DFT results

Within LDA, SiSn (Cm) is found to have a unit cell volume of 306.8 Å³ and a number of formula units Z of 6.
Within PW91, LiAg (P63/mmc) is found to have a unit cell volume (4 atoms) of 66.44 Å³.
Within r2SCAN, LaCuAsO (P4/nmm) is found to have a unit cell volume (Z = 2) of 144.0 Å³ and a volume per atom of 18.00 Å³.
Pd6GaSb2 (palladium gallium antimonide) (P-62m) was studied in r2SCAN, where its unit cell volume (Z = 1) equals 148.5 Å³.
orthorhombic perovskite potassium niobium oxide was studied in PBE, where its unit cell volume (10 atoms) equals 134.3 Å³.
Pb5SSe4 (R-3m) was studied in PET-OMat-S (machine-learned potential), where its unit cell volume (hexagonal axes) equals 882.4 Å³ and its number of formula units Z equals 3.
Within HSE06+D3, BiBr2F (Pmmn) is found to have a unit cell volume of 204.2 Å³ and a number of formula units Z of 2.
TbMnO4 (terbium manganese oxide) (I41/amd) was studied in r2SCAN+U, where its unit cell volume (24 atoms) equals 316.6 Å³.
Within r2SCAN, intermetallic Sc3NiZn2 (P-3m1) is found to have a unit cell volume of 105.0 Å³ and a number of atoms in the cell of 6.
Within PBEsol, Ru2Co4NiPtAl8 (I4/mmm) is found to have a unit cell volume of 392.3 Å³ and a number of formula units Z of 2.
Ho6YSe8 (Fm-3m) was studied in r2SCAN+rVV10, where its unit cell volume equals 1460 Å³ and its number of atoms in the cell equals 60.
Hf2STe3 (P-3m1) was studied in r2SCAN+D3(BJ), where its unit cell volume equals 348.9 Å³ and its number of atoms in the cell equals 12.
Ag2HgSiTe4 (I-42m) was studied in HSEsol, where its unit cell volume (16 atoms) equals 486.4 Å³.
Within MS2, Sn3Ge5 (tin germanide) (Pm) is found to have a unit cell volume of 218.9 Å³ and a number of formula units Z of 1.
LiTi4N5 (lithium titanium nitride) (I4/m) was studied in PBEsol, where its unit cell volume (Z = 2) equals 181.2 Å³ and its volume per atom equals 9.060 Å³.
Within PBEsol, CsRb4Cl5 (cesium rubidium chloride) (Immm) is found to have a unit cell volume of 725.3 Å³ and a number of atoms in the cell of 20.
Within r2SCAN, CsPbI3 (Cmcm) is found to have a unit cell volume (20 atoms) of 939.5 Å³.
Cs3NbOS3 (R3m) was studied in r2SCAN+rVV10, where its unit cell volume (hexagonal axes, Z = 3) equals 783.6 Å³ and its volume per atom equals 32.65 Å³.
CuZnVO4 (copper zinc vanadium oxide) (Cmcm) was studied in PBEsol, where its unit cell volume (Z = 4) equals 303.8 Å³.
Within r2SCAN+rVV10, La5PtSe4 (lanthanum platinum selenide) (I4/mmm) is found to have a unit cell volume of 560.4 Å³ and a number of atoms in the cell of 20.
Within r2SCAN, MgWRu2 (Fm-3m) is found to have a unit cell volume (16 atoms) of 232.0 Å³.
Within r2SCAN, α-tantalum metal is found to have a unit cell volume (2 atoms) of 36.20 Å³.
Within HSE06, Li3BaAgS3 (lithium barium silver sulfide) (Pmm2) is found to have a unit cell volume of 154.2 Å³ and a number of formula units Z of 1.
zircon-type holmium orthovanadate was studied in r2SCAN, where its unit cell volume equals 316.5 Å³ and its number of atoms in the cell equals 24.
LaPdSi (lanthanum palladium silicide) (P63/mmc) was studied in r2SCAN, where its unit cell volume equals 135.4 Å³ and its number of atoms in the cell equals 6.
Mo2O3 (P-31c) was studied in r2SCAN+U, where its unit cell volume equals 237.8 Å³, its number of formula units Z equals 4 and its volume per atom equals 11.89 Å³.
Within HSE06+D3, aragonite (calcium carbonate) is found to have a unit cell volume (Z = 4) of 220.8 Å³.
AgCoO4 (silver cobalt oxide) (Amm2) was studied in SevenNet-0 (machine-learned potential) (remark: doubtful: it relaxed to a cell whose proportions differ from the given one's by over 8%), where its unit cell volume equals 136.7 Å³ and its number of atoms in the cell equals 12.
BST50 (BaSrTi2O6) (Cm) was studied in r2SCAN+rVV10, where its unit cell volume equals 246.6 Å³, its number of atoms in the cell equals 20 and its volume per atom equals 12.33 Å³.
Within HSE06+D3, Na3O(CN) (P4mm) is found to have a unit cell volume (Z = 1) of 87.18 Å³.
Within PBE+U, GdTl9S6 (I4/m) is found to have a unit cell volume of 955.2 Å³ and a number of atoms in the cell of 32.
Hf2N2S (P-3m1) was studied in N12, where its unit cell volume (5 atoms) equals 68.14 Å³.